{"formula": "hexagonal La2O3", "xc": "DFT-LDA", "unit-cell volume [Å³]": 79.06, "number of atoms in the cell": 5}
{"formula": "Mg4SnO5", "sg": "C2, no. 5", "xc": "r2SCAN+rVV10", "unit-cell volume (60 atoms) [Å³]": 673.2}
{"formula": "NbS2", "sg": "I41/a", "xc": "DFT (PBEsol)", "unit-cell volume (48 atoms) [Å³]": 951.3}
{"formula": "ordered Sc0.6Al0.4N", "sg": "I4/mmm, no. 139", "xc": "r2SCAN meta-GGA", "unit-cell volume [Å³]": 207.0, "number of atoms in the cell": 20}
{"formula": "Nb3N2", "sg": "R-3c, no. 167", "xc": "MACE-MPA-0 (machine-learned potential)", "unit-cell volume (hexagonal axes, Z = 6) [Å³]": 379.2}
{"formula": "ZnSnAsSb", "sg": "Cc, no. 9", "xc": "r2SCAN meta-GGA", "unit-cell volume [Å³]": 452.4, "number of atoms in the cell": 16}
{"formula": "AgCuAl", "sg": "P3m1, no. 156", "xc": "optB88-vdW", "unit-cell volume (Z = 1) [Å³]": 46.12}
{"formula": "Ag3HfF7", "sg": "Cm, no. 8", "xc": "SevenNet-0 (machine-learned potential)", "unit-cell volume [Å³]": 347.1, "number of atoms in the cell": 22}
{"formula": "LaAlO3", "sg": "C2/c, no. 15", "xc": "r2SCAN meta-GGA", "unit-cell volume [Å³]": 888.6, "number of formula units Z": 12, "volume per atom [Å³]": 14.81}
{"formula": "Hf4Mo", "sg": "R-3m, no. 166", "xc": "HSE06 hybrid DFT", "unit-cell volume (hexagonal axes, 15 atoms) [Å³]": 312.5}
{"formula": "Hg4CI4", "sg": "I4/mmm, no. 139", "xc": "DFT (PBEsol)", "unit-cell volume [Å³]": 459.2, "number of formula units Z": 2}
{"formula": "Mn3Co2", "sg": "P4132", "xc": "r2SCAN meta-GGA", "unit-cell volume [Å³]": 258.8, "number of atoms in the cell": 20}
{"formula": "Zr6P3Se4S2", "sg": "C2/m, no. 12", "xc": "r2SCAN+D3(BJ)", "unit-cell volume (30 atoms) [Å³]": 654.7, "volume per atom [Å³]": 21.82}
{"formula": "Sc2Co2N3Cl3", "sg": "P-6m2, no. 187", "xc": "DFT (PBE)", "remark": "not the ground state", "unit-cell volume (10 atoms) [Å³]": 152.5, "volume per atom [Å³]": 15.25}
{"formula": "Ga4TeSSe2", "sg": "P3m1, no. 156", "xc": "PBE+D3", "unit-cell volume [Å³]": 205.0, "number of formula units Z": 1}
{"formula": "Sc4O", "sg": "Cmce", "xc": "r2SCAN meta-GGA", "unit-cell volume [Å³]": 390.3, "number of formula units Z": 4}